DFT results

formula	space group	functional	result
Mg3S2Te3Zn2	Imm2	LDA	conventional cell volume 527.4 Å³; number of formula units Z 2; volume per atom 26.37 Å³
LaBe12Si	C2/m	r²SCAN	unit cell volume (56 atoms) 579.0 Å³